First-principles data

Y5RuIr4 (P4/mmm); r2SCAN; unit-cell volume: 198.3 Å³; number of formula units Z: 1
ZrTi2MoGe2 (P4mm); PBEsol; unit cell volume (Z = 1): 97.40 Å³
TlRaO2Br (P4mm); r2SCAN+rVV10; cell volume V: 124.2 Å³; number of formula units Z: 1; volume per atom: 24.84 Å³
η-Cu2In (P63/mmc); PBEsol; cell volume V: 88.09 Å³; number of atoms in the cell: 6